Simulation summary

At the r2SCAN meta-GGA level, Rh2HfMg (P4/mmm) shows an energy above hull of 15 meV/atom, a cohesive energy of 5.63 eV/atom, a states at Fermi level of 0.26 per eV per atom, an unenhanced Sommerfeld coefficient of 2.44 mJ/(mol K²), a density of 10.57 g/cm³ and a formation energy with spin-orbit coupling of -0.894 eV/atom.